Simulation summary

formula; symmetry; method; result
NH4HF2; Pmna; HSE06; computed electronic band gap 9.29 eV
InGa₅PAs₅; No. 1; PBEsol; volume per atom 23.1 Å³/atom